Computed values

crystal, space group, functional, "ΔE_g (DFT, original phase → rock salt) [eV]", volume change on transformation to the rock-salt structure [%]
AcN, P6₃mc, the relaxation of a second structure type (r2SCAN+rVV10), -0.24, -14.9